Simulation summary

Within r2SCAN meta-GGA, LaPd3Be2 in P6/mmm is found to have a volume of 16 Å³/atom.
Within r2SCAN meta-GGA, NaLiTcF6 in P-31c is found to have a magnetisation of 0.31 T.